DFT results

Within r2SCAN, Be2SiP2S (space group I-4m2) is found to have a magnetic moment of 0.00 μB per formula unit.
Within HSE06, Ba2MgH2Se2 (space group I4/mmm) is found to have a total spin moment of 0.00 μB/formula unit.
Nb3VO6 (space group C2221) was studied in r2SCAN+U (remark: the magnetic order is undecided), where its total magnetic moment equals 2.01 μB/formula unit.
kappa-carbide Fe3AlC was studied in r2SCAN, where its net moment equals 5.11 μB/formula unit.
Within PBE+U, Eu2Ir6Rh6P7 (space group P-3) (remark: another spin order may be lower) is found to have a magnetic moment of 13.94 μB/formula unit.
Within r2SCAN, Mg8TiSn7N16 (space group P1) is found to have a net magnetic moment of 0.00 μB/formula unit.
RhCu7 (space group Fm-3m) was studied in r2SCAN, where its magnetic moment equals 0.00 μB/formula unit.
Within r2SCAN, Li11B12C12 (space group P-31m) is found to have a magnetic moment of 0.00 μB/formula unit.